Calculated properties

We ran r²SCAN on ZnZr6N (space group P-1) and found that its magnetic moment per formula unit is 0.00 μB.
We ran GGA-PBE on ZrCuKTe3 (space group Cmcm) and found that its total spin moment per formula unit is 0.00 μB.
We ran PBE0 on Mg2ZnTeO6 (space group P1) and found that its magnetic moment per formula unit is 0.00 μB.
We ran r²SCAN on TiK2As2O6 (space group R-3m) and found that its magnetic moment is 0.00 μB per formula unit.
When Ni3PtFe3Mn (space group Cm) is calculated with r²SCAN (remark: not the ground state), the total spin moment per formula unit is 15.27 μB.
We ran r²SCAN on Ni4ScGe (space group Cccm) and found that its magnetic moment is 0.00 μB per formula unit.
We ran r2SCAN+rVV10 on VS2I2 (space group P-1) and found that its total spin moment is 0.00 μB/formula unit.
We ran AM05 on Fe2P (space group I4/mcm) (remark: another spin order may be lower) and found that its magnetic moment per formula unit is 2.80 μB.